[r²SCAN] Pb5S2SeTe2 [C2/m]: unit cell volume = 606.2 Å³, number of atoms in the cell = 20
[BEEF-vdW] Mg2LuSbO6 [R3, no. 146]: cell volume (hexagonal axes) = 357.7 Å³, number of formula units Z = 3